First-principles data

| formula | symmetry | system | method | result |
|---|---|---|---|---|
| trigonal CsCo4Cl8 | P3, trigonal | - | HSE | calculated band gap E_g 0.6 eV |
| triclinic Cs5Ge3 | P1, triclinic | - | r²SCAN | V/N 62 Å³ per atom |
| orthorhombic Sr2Ni3Ag4 | Fmmm, orthorhombic | - | GGA-PBEsol | lowest Γ-point phonon frequency excluding acoustic modes (imaginary reported as negative) 38.98 1/cm |
| triclinic C22H8F8 | P-1, triclinic | Cl(F) center, 2i, frac. coords. 0.49 0.99 0.35, growth conditions minimizing the defect's E_form | r²SCAN+rVV10 with HSE06 band edges | formation energy at the VBM for charge state 0 0.25 eV |